Computed values

Ga₄SbAs₃ (P-43m, No. 215) / r2SCAN+rVV10 / density 5.42 g/cm³ / energy above competing phases 29 meV/atom / cohesive energy 3.37 eV/atom
Ni₀.₈₄P₀.₁₆ glass / r2SCAN meta-GGA (remark: a learned potential made the glass) / density 8.38 g/cm³
ZrGaGe₂ (I4/mmm, No. 139) / r2SCAN meta-GGA / density 7.151 g/cm³ / mean distance to the nearest neighbour 2.849 Å / lattice constant a 4.030 Å / lattice constant c 8.758 Å / mean distance from the Ge site to its 12 nearest neighbours 2.933 Å
YTaO₄ (P-4m2, No. 115) / r2SCAN meta-GGA / density 8.086 g/cm³ / mean distance to the nearest neighbour 2.099 Å / lattice constant a 3.568 Å / lattice constant c 5.384 Å / mean distance from the Y site to its 4 nearest neighbours 2.177 Å; vs experiment: YTaO4 (phase not stated): density 7.5 g/cm³ (Nb-activated phosphor)